First-principles data

Calculations on W₂MoGeC₄ (P3m1) (biaxial ε_∥ = -1%, (112̄0) plane) with PET-OMat-S (machine-learned potential) yield a lowest optical-branch frequency at the BZ center (negative for an imaginary mode) of 38.10 cm-1.
Calculations on TaCo2Cu (P4/mmm) with r2SCAN yield a shortest Co–Cu bond length of 2.53 Å and a shortest Ta–Co bond length of 2.53 Å.
Calculations on the ytterbium silver oxide YbAgO₂ (R3̄m) (at T = 300 K) with r2SCAN yield a lattice thermal conductivity κ_L in the a direction of 14 W/(m K), a κ_L,b of 14 W/(m K) and a lattice thermal conductivity along [001] of 16 W/(m K).
Calculations on the zinc cobalt chloride ZnCo₂Cl₆ (C2/c) with r2SCAN+U+rVV10 yield a mean atoms-in-molecules (AIM) charge on Zn of 1.19 e, a mean atoms-in-molecules (AIM) charge on Co of 1.24 e and a mean atoms-in-molecules (AIM) charge on Cl of -0.61 e.
With r2SCAN, we obtain for alpha-ThSi2-type CaSi₂(112) surface (terminated by Si over Ca) a directionally averaged tensile surface stress of 1.4 N/m.
With r2SCAN+rVV10, we obtain for the chromium vanadium sulfide CrVS₄ (P6̄m2) (at T = 300 K) a median velocity of phonons carrying heat along the worst-conducting direction of 1.8 km/s and a median phonon lifetime (heat-carrying modes, minimum-κ direction) of 54 ps.
With r2SCAN+rVV10, we obtain for the magnesium indium selenide Mg₃InSe₄ (P4̄3m) an average volume per atom of 28 A^3/atom.
With r2SCAN, we obtain for W4Cr3 (I4/mmm) a magnetization M of 0.0 μ_B/atom.
With r2SCAN, we obtain for the strontium platinum silicide SrPt₃Si₂ (P6₃/mmc) a mean atoms-in-molecules (AIM) charge on Sr of 1.45 e, a mean atoms-in-molecules (AIM) charge on Pt of -1.15 e and a mean atoms-in-molecules (AIM) charge on Si of 1.00 e.
With PBEsol, we obtain for LaIrSbO₆ (P312) a B_0 of 144 GPa.
With r2SCAN, we obtain for the plutonium osmium boride PuOsB₄ (Pbam) a magnetization M of 0.0 μ_B/atom.
Calculations on HfZr5N3 (Cmmm) with r2SCAN+rVV10 yield a median-to-maximum ratio of the plasma frequencies along the three principal axes of 0.59, a solar absorptance α_s (flat surface) of 49 %, a T_vis (daylight, 10 nm thick film) of 33 %, a plasmonic figure of merit −ε′/ε″ at 633 nm of 0.00, a R at 633 nm of 44 % and a reflectivity difference ΔR between polarisations at λ = 633 nm of 10 points.